Calculated properties

[DFT (LDA)] InGa3As3N (space group Pm) (remark: doubtful: it includes the strain energy of another functional's geometry): InGa3As4–InGa3N4 mixing energy (Pm endmembers as reference) = 84.12 meV per atom